DFT results

Calculations on Cl₁₂CoSc₇ [R-3, No. 148] with DFT (r2SCAN) yield an elastic modulus c15 of -0.5 GPa.
With DFT (r2SCAN), we obtain for MgPd₄Pt [Cmmm, No. 65] an elastic modulus c11 of 214 GPa, an elastic modulus c12 of 149 GPa, an elastic modulus c13 of 146 GPa, an elastic modulus c22 of 220 GPa, an elastic modulus c23 of 150 GPa and an elastic modulus c33 of 213 GPa.
With DFT (r2SCAN), we obtain for CuGeNO [Pmc2₁, No. 26] an elastic modulus c11 of 247 GPa, an elastic modulus c12 of 56.2 GPa, an elastic modulus c13 of 17.9 GPa, an elastic modulus c22 of 154 GPa, an elastic modulus c23 of 57.8 GPa and an elastic modulus c33 of 95.9 GPa.
With DFT (r2SCAN), we obtain for Ti3Ta3Pt2 [Pmm2] an elastic modulus c44 of 91.1 GPa, an elastic modulus c55 of 89.1 GPa and an elastic modulus c66 of 90.0 GPa.